DFT results

PBEsol predicts that the (012) surface of Ti4Ge3Si in P21/m has a surface energy of 1.7 J/m².

r²SCAN gives ilmenite potassium metaantimonate a shear modulus of 37 GPa and a Young's modulus of 95 GPa.